We ran r2SCAN on AlMn3C2 (No. 194) and found that its bulk modulus is 178 GPa.
When AlN (Pnnm) is calculated with r2SCAN, the bulk modulus is 205 GPa. Measurements on AlN (wurtzite, P63mc) find a bulk modulus of 210.4 GPa (derived from measured elastic constants).
When ordered Zr2In0.5Al0.5 (No. 12) is calculated with r2SCAN, the bulk modulus is 101 GPa.
We ran r²SCAN+rVV10 on SnP2O7 (No. 2) and found that its bulk modulus is 45 GPa.
When C12H12Br4O2 (No. 15) is calculated with r²SCAN+rVV10, the bulk modulus is 12 GPa.
We ran vdW-DF2 on half-Heusler CoHfSb (No. 216) and found that its bulk modulus is 116 GPa.
When Fe2Zn3GeS8 (No. 7) is calculated with r2SCAN, the bulk modulus is 41 GPa.
When AlCo5Zr2B2 (No. 127) is calculated with r2SCAN, the bulk modulus is 204 GPa.
We ran r²SCAN+U on GaMn2Na5F12 (No. 2) and found that its bulk modulus is 53 GPa.
When ordered AgInSe1.5S0.5 (No. 5) is calculated with PET-OMat-S (machine-learned potential), the bulk modulus is 45 GPa.
We ran r2SCAN on ordered Mg0.5Zn0.5SiAs2 (No. 82) and found that its bulk modulus is 71 GPa.
When La2Ba2O2S3 (No. 12) is calculated with MACE-MPA-0 (machine-learned potential), the bulk modulus is 32 GPa.